Computed values

C14H11BrN2O4 (P-1) / r²SCAN+rVV10 shifted to the HSE06 gap / theoretical absorption edge offset above E_g 0.02 eV / direct optical absorption onset E_onset at 10 μm⁻¹ 2.65 eV / α_dir(589 nm) 0.00 per μm / theoretical maximum power conversion efficiency of a 0.5 μm thick solar cell from direct absorption 9.4 %